DFT results

* TeSe<sub>2</sub> (C2): DFT-r2SCAN magnetic moment 0.00 μB/formula unit
* Hf4TiC5 (R-3m): DFT-r2SCAN magnetic moment 0.00 μB/formula unit
* La<sub>2</sub>Cr<sub>2</sub>B<sub>3</sub> (P-42m): DFT-r2SCAN magnetic moment 0.00 μB/formula unit
* CuAu<sub>6</sub>Al<sub>2</sub> (Fmmm): DFT-r2SCAN magnetic moment 0.00 μB/formula unit
* LuCoGaO<sub>4</sub> (Cm): DFT-HSE06 magnetic moment 0.00 μB/formula unit
* BaCo<sub>2</sub>(PO<sub>4</sub>)<sub>2</sub> (P-3): r2SCAN+U magnetic moment 0.00 μB/formula unit
* CoNi<sub>6</sub>Cu (P4/mmm): DFT-PBEsol (remark: other calculations of this phase find no net moment) magnetic moment 5.36 μB/formula unit
* MgZn<sub>7</sub>O<sub>8</sub> (Cm): HSEsol magnetic moment 0.00 μB/formula unit
* HoFeO<sub>3</sub> (Pnma): r2SCAN+D3 (remark: in its own antiferromagnetic order; 4f moments left out) magnetic moment 0.00 μB/formula unit
* Rb2InFeO4 (P21/m): DFT-r2SCAN magnetic moment 0.00 μB/formula unit
* PtSc<sub>6</sub>N<sub>4</sub> (I4/mmm): DFT-r2SCAN magnetic moment 0.00 μB/formula unit
* SrC2O2N2 (R3c): DFT-HSE06 magnetic moment 0.00 μB/formula unit
* Li<sub>7</sub>O<sub>2</sub>BrCl<sub>2</sub> (I4/mmm): DFT-r2SCAN magnetic moment 0.00 μB/formula unit
* Eu<sub>3</sub>Mg<sub>2</sub>Cu<sub>2</sub>P<sub>4</sub> (P-3m1): DFT-HSE06 (remark: another spin order may be lower) magnetic moment 21.00 μB/formula unit
* Tl<sub>5</sub>VO<sub>5</sub> (P2<sub>1</sub>): r2SCAN+rVV10 magnetic moment 0.00 μB/formula unit
* Cu<sub>2</sub>GaBS<sub>4</sub> (I-4): DFT-HSE06 magnetic moment 0.00 μB/formula unit
* CrTiGeO₆ (P4₂nm): r2SCAN+U magnetic moment 0.00 μB/formula unit
* CaPd2Si2 (I4/mmm): DFT-r2SCAN magnetic moment 0.00 μB/formula unit
* NaCr<sub>4</sub>Mn<sub>3</sub>O<sub>12</sub> (Im-3): DFT-r2SCAN (remark: another spin order may be lower) magnetic moment 22.0 μB/formula unit
* NpPd3 (Pm-3m): DFT-HSE06 magnetic moment 0.00 μB/formula unit
* spherocobaltite (CoCO<sub>3</sub>): DFT-r2SCAN (remark: in its own antiferromagnetic order) magnetic moment 0.00 μB/formula unit
* MnCuFeGe<sub>3</sub> (Imma): DFT-PBEsol (remark: another spin order may be lower) magnetic moment 1.69 μB/formula unit
* BaMn<sub>2</sub>Sn<sub>2</sub> (I4/mmm): DFT-HSE06 magnetic moment 0.00 μB/formula unit
* LaRhBiO₆ (P312): DFT-r2SCAN (remark: another spin order may be lower) magnetic moment 1.00 μB/formula unit